DFT results

[PET-MAD, anharmonic (SCPH), static frequency at 300 K, on a structure that the potential relaxed and DFT didn't] cubic Ba3SrO4 in Pm-3m, no. 221, temperature: 300: static frequency of the lowest optical mode at Γ at 300 K by SCPH in a learned potential = 61 cm⁻¹